{"formula": "NaCu3O2", "sg": "P2", "xc": "MACE-MPA-0 (machine-learned potential)", "B_0 [GPa]": 62}
{"formula": "Hf3Zr3NiSn2", "sg": "P-62m", "xc": "DFT-r2SCAN", "modulus of rigidity (G) [GPa]": 64.7, "elastic modulus (E) [GPa]": 165, "Poisson coefficient": 0.28, "calculated density [g/cm³]": 9.66, "hydrostatic bulk modulus [GPa]": 122, "universal elastic anisotropy index": 0.88}
{"formula": "CaAgBiS3", "sg": "P21/m", "xc": "DFT-r2SCAN", "electron Fröhlich coupling constant": 1.73, "polaron binding energy E_pol (electron) [meV]": 51, "effective mass of the electron polaron [m₀]": 0.68, "α_h": 3.54, "stabilisation energy of the hole polaron [meV]": 107}
{"formula": "Sr6CaZr(BO3)6", "sg": "R-3", "case": "V_Zr", "xc": "r²SCAN with HSE06 band edges", "zero-phonon line energy E_ZPL for capture of an electron by the defect with charge -3 [eV]": 3.37, "relaxation energy for electron capture in charge state -3 [eV]": 1.35, "⟨ħω⟩ (e⁻ capture, initial q = -3) [meV]": 78, "lower-bound estimate of the Huang–Rhys parameter S for electron trapping in charge state -3": 17.3, "classical barrier for electron capture by multiphonon emission at a center of charge -3 [eV]": 0.75, "luminescence peak if a centre of charge -3 captures an electron radiatively [eV]": 2.01}
{"formula": "YPd3Zn2", "sg": "P6/mmm", "xc": "DFT-r2SCAN", "interband part of Im ε(ω) at a photon energy of 0.5 eV": 84, "interband part of Im ε(ω) at a photon energy of 0.75 eV": 35, "interband part of Im ε(ω) at a photon energy of 1 eV": 34, "interband part of Im ε(ω) at a photon energy of 1.25 eV": 26, "interband part of Im ε(ω) at a photon energy of 1.5 eV": 21, "interband part of Im ε(ω) at a photon energy of 2 eV": 17}
{"formula": "HfFeRuGe", "sg": "F-43m", "xc": "DFT-r2SCAN", "energy separation between the two highest valence bands [eV]": 0.00}
{"formula": "BaLuO6I", "sg": "P312", "case": "+2% (0001) biaxial strain", "xc": "BLYP", "V/N [Å^3/atom]": 18.3}
{"formula": "C30H24Mo4N6Ni2O14", "sg": "P-1", "xc": "r²SCAN+rVV10", "saturation magnetic polarisation J_s [T]": 0.056}
{"formula": "Ca3BiTe", "sg": "Cmce", "case": "T = 300 K", "xc": "r²SCAN+rVV10", "a-axis phonon thermal conductivity κ_ph [W m⁻¹ K⁻¹]": 0.87, "κ_ph ∥ b [W m⁻¹ K⁻¹]": 1.4, "lattice thermal conductivity along the c axis [W m⁻¹ K⁻¹]": 1.3}
{"formula": "Ag2Ti6O13", "sg": "C2/m", "case": "spin-restricted", "xc": "DFT-r2SCAN", "calculated density [g/cm³]": 4.64, "cohesive energy [eV per atom]": 6.24}
{"formula": "C4H8N10O6", "sg": "P-1", "xc": "DFT-HSE06", "calculated bandgap energy [eV]": 3.24}
{"formula": "Rb2SnO2", "sg": "P212121", "case": "at 300 K", "xc": "DFT-r2SCAN", "frequency ω at which the normalized cumulative κ_L reaches 50% [cm⁻¹]": 28, "frequency ω at which the normalized cumulative κ_L reaches 90% [cm⁻¹]": 237}
{"formula": "Sr2Ca2SbAsO", "sg": "I4mm", "xc": "r²SCAN+rVV10 and r²SCAN", "remark": "signs depend on the cell's orientation", "e15 [C m⁻²]": 0.00, "e31 [C m⁻²]": -0.11, "e33 [C m⁻²]": 0.65}
{"formula": "half-Heusler TiIrAs", "sg": "F-43m", "case": "T = 600 K", "xc": "DFT-r2SCAN", "median mean free path Λ of thermal energy carriers [nm]": 40, "median heat-carrier speed [km/s]": 2.5, "median lifetime of heat-carrying phonons [ps]": 13}
{"formula": "Ru2AlGe", "sg": "P4/mmm", "xc": "DFT-r2SCAN", "CIELAB lightness L*": 67, "CIELAB a*": -1, "yellowness (b*)": -11, "chroma in the CIE L*a*b* colour space": 11}
{"formula": "Ca3Ga2As4", "sg": "Pnnm", "case": "electron carriers", "xc": "r²SCAN + SOC", "remark": "The undoped crystal's own electrons and holes change the coefficient by 10 μV/K or more up to 10¹⁹ per cm³ at 900 K, and the second set's often at heavier doping and lower temperature too. Those values hang on the gap, and on giving electrons and holes the same relaxation time. r2SCAN usually makes a gap too narrow. HSE06 gives these bands a gap of 0.77 eV", "300 K Seebeck coefficient when doped to 1e+18 carriers per cubic centimeter [uV/K]": -280, "300 K Seebeck coefficient when doped to 1e+19 carriers per cubic centimeter [uV/K]": -174, "300 K Seebeck coefficient when doped to 1e+20 carriers per cubic centimeter [uV/K]": -118, "300 K Seebeck coefficient when doped to 1e+21 carriers per cubic centimeter [uV/K]": -16}